Computed values

| Crystal | Symmetry | System | Theory | Result |
|---|---|---|---|---|
| CoCuHf3InIrSb2(11-20) surface | P3m1, No. 156 | NM calculation | DFT-r2SCAN | γ_surf 1.88 J/m^2 |
| Ba-Au-Ga compound Ba2AuGa | P21/m, No. 11 | - | DFT-r2SCAN | average volume of barium atoms by Bader partitioning 32.7 Å³; average volume of gold atoms by Bader partitioning 38.1 Å³; average volume of gallium atoms by Bader partitioning 34.0 Å³ |